DFT results

Task: estimate the PET-OMat-S (machine-learned potential) result for Mn2ZnCoGe2 in P-6m2.
Answer: unit cell volume 80.50 Å³ and number of formula units Z 1

Task: estimate the PET-OMat-S (machine-learned potential) result for Rb2AsBr5 in I4mm.
Answer: unit cell volume 631.1 Å³ and number of atoms in the cell 16

Q: What does BEEF-vdW give for Ta2Co3Au2 in R-3m?
A: The unit cell volume (hexagonal axes, Z = 3) is 323.7 Å³ and the volume per atom is 15.41 Å³.

Q: What does PBEsol give for Y2TeSe3 in P-4m2?
A: The unit cell volume is 141.7 Å³ and the number of formula units Z is 1.

Q: What does PBEsol give for BaCaF2 in R-3m?
A: The unit cell volume (hexagonal axes) is 309.3 Å³ and the number of atoms in the cell is 12.

Task: estimate the PET-OMat-S (machine-learned potential) result for Cr4Pd in Fmmm.
Answer: unit cell volume 248.9 Å³ and number of atoms in the cell 20

Task: estimate the PET-OMat-S (machine-learned potential) result for TiOH2 in P4/mmm.
Answer: unit cell volume (Z = 1) 50.15 Å³

Task: estimate the PBE result for SbBO3 in C2.
Answer: unit cell volume 765.6 Å³ and number of formula units Z 8

Task: estimate the r2SCAN+rVV10 result for RaLa3Ga4 in Pmmn.
Answer: unit cell volume (Z = 2) 484.8 Å³ and volume per atom 30.30 Å³

Q: What does PET-OMAD-S (machine-learned potential) give for TaNbN2 in P-6m2?
A: The unit cell volume is 42.62 Å³ and the number of formula units Z is 1.

Q: What does PBEsol give for Al2AsP in P-4m2?
A: The unit cell volume (4 atoms) is 86.44 Å³.

Q: What does r2SCAN give for Sm5Ru2 in C2/c?
A: The unit cell volume is 761.3 Å³ and the number of formula units Z is 4.